With r²SCAN, we obtain for LaScSi₂H₂ (#38) a phonon-limited resistivity at 300 K along the most conductive direction (r2SCAN) of 18.76 micro-ohm cm, a resistivity ratio of the least conductive to the most conductive direction at the r2SCAN level of 2.12, a ρph(77 K) from Ziman's formula with r2SCAN of 3.12 micro-ohm cm, a temperature coefficient of the phonon-limited resistivity at 300 K of 0.43 % per K, a τ_Drude (300 K, r2SCAN) of 19.7 fs and a plasma energy ħω_p (r2SCAN) of 3.03 eV.
With r²SCAN, we obtain for ZrNbCAs (#164) a phonon-limited resistivity at 300 K along the most conductive direction (r2SCAN) of 20.38 micro-ohm cm, a resistivity ratio of the least conductive to the most conductive direction at the r2SCAN level of 1.09, a ρph(77 K) from Ziman's formula with r2SCAN of 1.95 micro-ohm cm, a phonon-limited (1/ρ)(dρ/dT) at T = 300 K from r2SCAN of 0.42 % per K, a τ_Drude (300 K, r2SCAN) of 24.2 fs and a plasma energy ħω_p (r2SCAN) of 3.10 eV.
With r²SCAN, we obtain for anti-CdI2-type Ti₂O a phonon-limited resistivity at 300 K along the most conductive direction (r2SCAN) of 12.32 micro-ohm cm.
Calculations on Ba₂Pd (#139) with r²SCAN yield a phonon-limited resistivity at 300 K along the most conductive direction (r2SCAN) of 70.49 micro-ohm cm, a resistivity ratio of the least conductive to the most conductive direction at the r2SCAN level of 1.1, a ρph(77 K) from Ziman's formula with r2SCAN of 18.30 micro-ohm cm, a phonon-limited (1/ρ)(dρ/dT) at T = 300 K from r2SCAN of 0.336 % per K, a τ_Drude (300 K, r2SCAN) of 8.7 fs and a plasma energy ħω_p (r2SCAN) of 2.73 eV.
With r²SCAN, we obtain for alpha-NbPd₃ a phonon-limited resistivity at 300 K along the most conductive direction (r2SCAN) of 11.21 micro-ohm cm.
Calculations on LaHfN₂ (#166) with r²SCAN yield a phonon-limited resistivity at 300 K along the most conductive direction (r2SCAN) of 18.74 micro-ohm cm, a resistivity ratio of the least conductive to the most conductive direction at the r2SCAN level of 1.66, a ρph(77 K) from Ziman's formula with r2SCAN of 2.53 micro-ohm cm, a temperature coefficient of the phonon-limited resistivity at 300 K of 0.41 % per K, a τ_Drude (300 K, r2SCAN) of 8.1 fs and a plasma energy ħω_p (r2SCAN) of 5.29 eV.
With r²SCAN, we obtain for RbIn4 (I4/mmm) a phonon-limited resistivity at 300 K along the most conductive direction (r2SCAN) of 17.42 micro-ohm cm, a resistivity ratio of the least conductive to the most conductive direction at the r2SCAN level of 3.54, a ρph(77 K) from Ziman's formula with r2SCAN of 5.07 micro-ohm cm, a phonon-limited (1/ρ)(dρ/dT) at T = 300 K from r2SCAN of 0.341 % per K, a Drude scattering time τ at 300 K of 10.2 fs and a plasma energy ħω_p (r2SCAN) of 4.58 eV.
Calculations on Sc₃TlN (#221) with r²SCAN yield a phonon-limited resistivity at 300 K along the most conductive direction (r2SCAN) of 22.22 micro-ohm cm, a resistivity ratio of the least conductive to the most conductive direction at the r2SCAN level of 1, a ρph(77 K) from Ziman's formula with r2SCAN of 1.74 micro-ohm cm, a phonon-limited (1/ρ)(dρ/dT) at T = 300 K from r2SCAN of 0.42 % per K, a Drude scattering time τ at 300 K of 25.6 fs and a plasma energy ħω_p (r2SCAN) of 2.93 eV.
With r²SCAN, we obtain for Sc₃ZnO (#221) a phonon-limited resistivity at 300 K along the most conductive direction (r2SCAN) of 23.69 micro-ohm cm, a resistivity ratio of the least conductive to the most conductive direction at the r2SCAN level of 1, a ρph(77 K) from Ziman's resistivity formula of 2.24 micro-ohm cm, a phonon-limited (1/ρ)(dρ/dT) at T = 300 K from r2SCAN of 0.41 % per K, a τ_Drude (300 K, r2SCAN) of 22.6 fs and a plasma energy ħω_p (r2SCAN) of 3.02 eV.
Calculations on NaCl-type SnAs with r²SCAN yield a phonon-limited resistivity at 300 K along the most conductive direction (r2SCAN) of 9.37 micro-ohm cm, a resistivity ratio of the least conductive to the most conductive direction at the r2SCAN level of 1, a ρph(77 K) from Ziman's formula with r2SCAN of 1.69 micro-ohm cm, a phonon-limited (1/ρ)(dρ/dT) at T = 300 K from r2SCAN of 0.351 % per K, a τ_Drude (300 K, r2SCAN) of 6.7 fs and a plasma energy ħω_p (r2SCAN) of 8.80 eV.